Simulation summary

[rev-vdW-DF2] CdAl2SnO6 (P-3m1): unit-cell volume = 117.7 Å³, number of atoms in the cell = 10
[HSEsol] magnesium selenide (I4̄3m): unit-cell volume (Z = 8) = 519.3 Å³
[MACE-MPA-0 (machine-learned potential)] Li₅PS₄Cl₂ (Amm2): unit-cell volume = 459.2 Å³, number of atoms in the cell = 24
[rev-vdW-DF2] dipalladium silicide (Fm3̄m): unit-cell volume (12 atoms) = 187.3 Å³
[r²SCAN+rVV10] RuRhTe₆ (P1̄): unit-cell volume (Z = 1) = 201.0 Å³
[r2SCAN] rhombohedral yttrium oxide fluoride (R3̄m): unit-cell volume (hexagonal axes) = 236.0 Å³, number of atoms in the cell = 18, volume per atom = 13.11 Å³
[PET-OMATPES (a learned potential that was trained on r²SCAN), at its own relaxed structure and not DFT's] L12 Rh₃Sc: unit-cell volume (4 atoms) = 59.40 Å³
[r2SCAN] In₄AgCa (Cmcm): unit-cell volume = 594.5 Å³, number of formula units Z = 4
[PBEsol] tetragonal SiS2 (I-42d): unit-cell volume (12 atoms) = 258.8 Å³
[r2SCAN] Sn₂RuMg (Cmcm): unit-cell volume (Z = 4) = 316.8 Å³
[PBE] NiO (Fm-3m) (remark: not the ground state): unit-cell volume (Z = 4) = 74.82 Å³
[r2SCAN] CeIr3B (Pm-3m): unit-cell volume (Z = 1) = 76.50 Å³
[r²SCAN+rVV10] SnPdS (P2₁3): unit-cell volume = 232.1 Å³, number of formula units Z = 4, volume per atom = 19.34 Å³
[vdW-DF-cx] Zn₆SeTe₅ (P3m1): unit-cell volume = 329.1 Å³, number of formula units Z = 1
[HSE06] CuAgRb₂F₆ (Fm3̄m): unit-cell volume (40 atoms) = 638.0 Å³, volume per atom = 15.95 Å³
[r2SCAN] Sc₃MgGeN₅ (P2/m): unit-cell volume (80 atoms) = 921.6 Å³